{"compound": "antiperovskite Sc3InN", "space_group": "Pm-3m", "system": "-1% uniaxial strain along [111]", "method": "DFT (PBEsol)", "lowest optical-branch frequency at the BZ center (negative for an imaginary mode) [cm⁻¹]": 153.1}
{"compound": "V2CrFe", "space_group": "Fm-3m", "method": "r2SCAN meta-GGA", "lowest optical-branch frequency at the BZ center (negative for an imaginary mode) [cm⁻¹]": 260.2}
{"compound": "Sn2Si3C3", "space_group": "Pm", "method": "DFT (PBEsol)", "lowest optical-branch frequency at the BZ center (negative for an imaginary mode) [cm⁻¹]": 77.96}
{"compound": "ZnCd2Al2Te6", "space_group": "P1", "method": "DFT (PBEsol)", "lowest optical-branch frequency at the BZ center (negative for an imaginary mode) [cm⁻¹]": 34.91, "direction-averaged optical dielectric constant": 8.247, "static refractive index n(0) averaged over directions": 2.872}